Crystal  Symmetry  System  Functional  Remark  Result
C8H24N6NiO4  P-1  -  HSE06 hybrid DFT  -  calculated E_g^dir 3.70 eV
AuIrBa2  R3m  -  r2SCAN meta-GGA  -  DOS within ~0.2 eV of E_F 0.663 states/eV per atom; ⟨v_F⟩ 2.275 10⁵ m/s
BiCdNa  Pnma  -  r2SCAN meta-GGA  -  bulk modulus B 30 GPa
Ga3RhCa2  R-3m  -  r2SCAN meta-GGA  -  bandwidth of hyperbolic dispersion 0.00 eV; mean interband ε″ (800–2500 nm) 37
Cr3Al2CuS8  R3m  at 600 kelvin  r2SCAN meta-GGA  -  cubic anharmonicity of the forces at classical thermal amplitudes as a percentage of the harmonic term 22; 4ph percentage of the scattering rate of heat-carrying modes 9; percentage of lattice thermal conductivity from wave-like tunnelling 5
Zn2RhZr  Pmmn  -  r2SCAN meta-GGA  -  real permittivity ε′ at 633 nm 3.4; ε″(633 nm) 25
AlB3N3As  R3m  -  RPA@r²SCAN  -  heat of formation -0.49 eV per atom
zinc-blende indium phosphide  -  Pt(i) migration, neutral charge state  CCSD(T) embedded in RPA+  The region's orbitals weren't clearly set apart from the rest in both structures, so the two regions may not be alike  migration energy for three-dimensional diffusion 0.87 eV